Simulation summary

At the r2SCAN+U level, rhombohedral CuNbO3 (R3c, no. 161) shows a formation energy of -2.22 eV per atom.

At the SCAN+rVV10 level, Nb6PdGa (P-3) (remark: doubtful: it includes the strain energy of another functional's geometry) shows a formation energy of -0.26 eV per atom.